Formula	Symmetry	Theory	Result
(NH4)2Zn2P6O18·8H2O	P-1	r²SCAN+rVV10	cell volume 556.8 Å³; number of formula units Z 1
Y2PCl3	P4/mmm	PBEsol	cell volume (Z = 1) 156.6 Å³